Simulation summary

r²SCAN predicts that ZrTiN2 in P4/mmm has a reflectance (450 nm) of 23 %, a reflectance (550 nm) of 75 %, a reflectance (633 nm) of 89 % and a reflectance (650 nm) of 90 %.

r²SCAN gives calcium scandium tantalum oxide (Ca2ScTaO6) in P2_1/m, No. 11 a volume of 12 Å³/atom.

GGA-PBEsol gives CrPt7 in Fm-3m a net magnetic moment of 0.4 μB/atom.

r²SCAN+rVV10 shifted to the HSE06 gap predicts that indium aluminum sulfide (InAlS3) in Cmc2_1, No. 36 has a refractive index at long wavelengths of 2.47, an electronic permittivity of 6.12, a refractive index at 589 nm of 2.60, a birefringence at long wavelengths of 0.249, a birefringence at 589 nm of 0.295 and a Abbe number of 15.